Computed values

Q: What does r2SCAN+rVV10 with HSE06 band edges give for cubic MgTe2 (110) contacted by η′-Cu6Sn5 (100) (remark: this method failed a lab check: a barrier's change between two metals on one substrate)?
A: The φBn is 0.78 eV and the φBp is 0.97 eV.

Q: What does PET-MAD-S 1.6 (machine-learned potential) give for orthorhombic Ca4ZnCd3Si4 [Imm2, #44]?
A: The ΔHf is -0.43 eV atom⁻¹.

Q: What does r2SCAN+U give for monoclinic Fe3OF5 [C2/m, #12] (at 600 K)?
A: The lattice thermal conductivity κL is 3.3 W/m·K, the κL (isotopically pure) is 3.3 W/m·K, the phonon thermal conductivity κph in grains of size 100 nm is 3.0 W/m·K, the lattice heat diffusivity is 0.99 mm²/s, the constant-volume heat capacity is 3.36 MJ/(m³ K) and the specific-heat-weighted anharmonic phonon linewidth in percent of frequency is 5.7.

Task: estimate the r2SCAN+rVV10 result for PmTmCl3 [C2/m].
Answer: b-axis hole effective mass 1.1 m₀, hole effective mass along a 2.0 m₀ and effective mass of holes along c* 47 m₀

Q: What does r2SCAN+rVV10 give for amorphous In62Ga22Zn16 oxide (remark: a learned potential made the glass)?
A: The ρ is 6.354 g cm⁻³, the Young's modulus (Y) is 103.529 GPa, the mean coordination of the cations is 5.139, the mean bond distance is 2.084 Å and the formation energy per atom (E_form) is -1.797 eV atom⁻¹.

Task: estimate the r2SCAN result for the (100) surface of HfZrC [F-43m].
Answer: γ_surf 1.93 J/m²

Task: estimate the HSE06 result for monoclinic Tl2Ba2S3 [C2/m, #12].
Answer: calculated lowest direct bandgap 2.13 eV, calculated band gap with SOC 1.79 eV and calculated min. direct gap (incl. SOC) 1.97 eV

Q: What does r2SCAN+rVV10 give for trigonal CrTeS [P3m1, #156] (at 300 K) (remark: metallic, and in good metals electrons carry most of the heat; the lattice part leaves out scattering by electrons, so may be too high)?
A: The lattice thermal conductivity κL is 4.9 W/m·K, the κL (isotopically pure) is 5.0 W/m·K, the phonon thermal conductivity κph in grains of size 100 nm is 3.5 W/m·K, the lattice heat diffusivity is 2.8 mm²/s, the constant-volume heat capacity is 1.74 MJ/(m³ K) and the specific-heat-weighted anharmonic phonon linewidth in percent of frequency is 1.9.